{"compound": "Sc5Se6S2", "space_group": "P2_1", "system": "(100) facet", "method": "r2SCAN+rVV10", "surface formation energy [J/m²]": 0.6}
{"compound": "V3Ir4Al8", "space_group": "Pm-3m", "method": "r2SCAN", "unscreened Drude ħω_p [eV]": 3.91, "lowest plasmon frequency [eV]": 20.48, "quasi-static Q_LSPR (−ε_1/ε_2) at 633 nm": 0.10, "solar absorptivity of the opaque material [%]": 46, "VLT (10 nm film) [%]": 38, "mean interband ε″ (800–2500 nm)": 27}
{"compound": "Ga5AlP4As2", "space_group": "P3m1", "system": "[11-20] axis strained uniaxially by +1%", "method": "PBEsol", "lowest optical phonon frequency at Γ (imaginary shown as negative) [cm-1]": 41.09}
{"compound": "NaGdMo2O8", "space_group": "I-4", "method": "r2SCAN", "total magnetic moment per atom [μB per atom]": 0.6}
{"compound": "K3Al2H9", "space_group": "P6_3/mmc", "method": "r2SCAN shifted to the HSE06 gap", "direct optical absorption onset E_onset at 1 μm⁻¹ [eV]": 5.12, "computed absorption edge offset above E_g [eV]": 0.98, "direct optical absorption onset E_onset at 10 μm⁻¹ [eV]": 6.20, "coefficient of direct absorption for 589 nm light [per μm]": 0.00, "photovoltaic efficiency limit of a 0.5 μm film from direct optical transitions [%]": 0.0}
{"compound": "LuHO", "space_group": "F-43m", "method": "r2SCAN", "Lu 5d electron count per atom (filled states)": 1.4, "occupied Lu 5d band center relative to the valence band maximum [eV]": -3.12, "Lu 4f electron count per atom (filled states)": 14, "occupied Lu 4f band center relative to the valence band maximum [eV]": -2.51, "O 2p electron count per atom (filled states)": 4.9, "occupied O 2p band center relative to the valence band maximum [eV]": -2.95}
{"compound": "Nb3VB8", "space_group": "P6/mmm", "system": "spin-orbit: if heavy", "method": "linear response in r2SCAN", "electron-phonon coupling constant": 0.70}
{"compound": "Mg3Zn3S4Se2", "space_group": "P3m1", "system": "[1-100] axis strained uniaxially by -2%", "method": "SCAN", "computed bandgap [eV]": 2.4}
{"compound": "GaSb", "system": "H interstitial (H_i)", "method": "HSE06", "remark": "the host may rearrange around H_i(-1)", "metastable transition level ε(0/1-) measured from the VBM [eV]": 0.17, "metastable transition level ε(0/1-) measured down from the CBM [eV]": 0.59}
{"compound": "NaLa(SO4)2", "space_group": "P-1", "system": "conduction electrons", "method": "HSE06 + spin-orbit coupling", "remark": "The electrons are so heavy that they may hop rather than move in bands, which the calculation assumes", "S at carrier concentration 1e+18 cm⁻³ and T = 300 K [μV K⁻¹]": -753, "S at carrier concentration 1e+19 cm⁻³ and T = 300 K [μV K⁻¹]": -555, "S at carrier concentration 1e+20 cm⁻³ and T = 300 K [μV K⁻¹]": -356}
{"compound": "ZnSb2F12", "space_group": "P-1", "method": "r2SCAN and r2SCAN+rVV10", "ω_LO,max [cm-1]": 724}
{"compound": "M'-type LuTaO4", "system": "N incorporated on the O sublattice (N_O), Wyckoff site 4g, x = 0.27, y = 0.43, z = -0.0", "method": "r2SCAN with HSE06 band edges", "remark": "further charges may be stable", "transition level ε(3+/2+) measured from the VBM [eV]": 1.56, "transition level ε(3+/2+) measured down from the CBM [eV]": 4.19, "transition level ε(2+/0) measured from the VBM [eV]": 1.82, "transition level ε(2+/0) measured down from the CBM [eV]": 3.93, "transition level ε(0/1-) measured from the VBM [eV]": 1.90, "transition level ε(0/1-) measured down from the CBM [eV]": 3.85}
{"compound": "InAl7N8", "space_group": "Cm", "system": "(110) surface, ending in InAl over 2 N and, on the other side, ending in 2 Al over N", "method": "r2SCAN", "average surface energy [J/m²]": 2.79, "mean direction-averaged surface stress (tensile positive) [N/m]": 0.1}
{"compound": "CsZn2HP2O8", "space_group": "Cmce", "method": "r2SCAN", "energy above the hull (EAH) [meV atom⁻¹]": 0.0, "cohesive energy [eV/atom]": 4.68, "crystal density [g/cc]": 3.69}
{"compound": "CoRh3Zn4", "space_group": "Im-3m", "method": "r2SCAN", "crystal density [g/cc]": 9.92, "decomposition energy ΔE_d (compound minus competing phases) [meV atom⁻¹]": 50, "cohesive energy [eV/atom]": 3.71, "Fermi-level density of states [per eV per atom]": 0.29}
{"compound": "PtC10N2H8Cl2F2", "space_group": "P-1", "method": "r2SCAN+rVV10", "B/G ratio": 2.42, "speed of sound (longitudinal) [km/s]": 2.89, "S-wave velocity V_S [km/s]": 1.49, "mean sound velocity v_m [km/s]": 1.67, "Debye characteristic temperature [K]": 221, "minimum lattice thermal conductivity [W m-1 K-1]": 0.64}